First-principles data

## chalcopyrite lithium aluminum telluride, temperature: 300, mass of: Li, mass: 63.5
Boltzmann equation in r²SCAN, with Li's mass set to 63.5 results
wave-like tunneling fraction of the lattice thermal conductivity at 300 K from the Boltzmann transport equation in r2SCAN with the mass of one element altered: 2.00 %
four-phonon contribution to the total scattering rate of heat-carrying phonons at 300 K with one element's mass modified (BTE, r2SCAN): 13.0 %
phonon mean free path at 50% cumulative lattice thermal conductivity at 300 K (BTE, r2SCAN, one element's mass changed): 88.4 nm
r2SCAN phonon thermal conductivity in the a direction at 300 K from Boltzmann transport theory with one element's mass artificially altered: 3.56 W m-1 K-1
r2SCAN lattice thermal conductivity κ_lat in the b direction at 300 K from the Boltzmann transport equation with one element's mass altered: 3.56 W m-1 K-1
c-axis lattice thermal conductivity at 300 K from the Boltzmann transport equation in r2SCAN with the atomic mass of one element altered: 4.20 W m-1 K-1